Crystal & Space group & Theory & Lowest zone-center optical phonon frequency (MLIP, imaginary shown as negative) [cm^-1] & Highest Γ-point phonon frequency without LO-TO splitting (machine-learning potential) [cm^-1] & Lowest cell-doubling zone-boundary phonon frequency (MLIP, imaginary modes shown as negative) [cm^-1] & Frequency of the most unstable phonon mode with a machine-learned interatomic potential (negative, or 0 if all modes are stable) [cm^-1] & Highest phonon frequency from a machine-learned interatomic potential [cm^-1] \\
\hline
NbAsO₃ & P2₁ & PET-MAD, harmonic, on a structure that the potential relaxed and DFT didn't & 7 & 887 & -18 & -18 & 912 \\